Simulation summary

| formula | symmetry | functional | volume of the unit cell (18 atoms) [Å³] |
|---|---|---|---|
| Li$_2$SnBr$_4$Cl$_2$ | No. 139 | r2SCAN meta-GGA | 527.7 |